Chevrel-phase HgMo<sub>6</sub>S<sub>8</sub> by r²SCAN => unit cell volume (hexagonal axes) 842.0 Å³, number of atoms in the cell 45, volume per atom 18.71 Å³
Ge<sub>2</sub>InS<sub>5</sub>Sb (P3m1) by rev-vdW-DF2 => conventional cell volume (Z = 1) 196.4 Å³
Au<sub>2</sub>CuPS<sub>4</sub> (I-4) by LDA => unit cell volume (16 atoms) 299.2 Å³, volume per atom 18.70 Å³
Li<sub>2</sub>O<sub>3</sub>Ti (Cmmm) by SCAN+rVV10 => unit cell volume (12 atoms) 109.0 Å³